First-principles data

* Sr2Pt3Sn [R-3m]: r2SCAN meta-GGA volume of the conventional unit cell (hexagonal axes) 385.6 Å³, number of formula units Z 3, volume per atom 21.42 Å³
* HgPb3S2Se2 [Pmm2]: vdW-DF2 volume of the conventional unit cell (Z = 1) 242.0 Å³, volume per atom 30.25 Å³
* Ba3Nb6Si4O26 [P31m]: r2SCANh volume of the conventional unit cell 548.0 Å³, number of formula units Z 1
* Ti3V3Si2B [P-62m]: r2SCAN meta-GGA volume of the conventional unit cell (Z = 1) 121.2 Å³
* CaAu [Cmcm]: r2SCAN meta-GGA volume of the conventional unit cell 201.7 Å³, number of formula units Z 4, volume per atom 25.21 Å³
* Cd6SSe2Te3 [Pm]: GGA-PBEsol volume of the conventional unit cell (12 atoms) 364.1 Å³, volume per atom 30.34 Å³
* PtNi3 [R-3m]: HSE06 hybrid DFT volume of the conventional unit cell (hexagonal axes) 150.8 Å³, number of atoms in the cell 12, volume per atom 12.57 Å³
* In5Ga3Al2As10 [Pm]: GGA-PBE volume of the conventional unit cell 531.8 Å³, number of formula units Z 1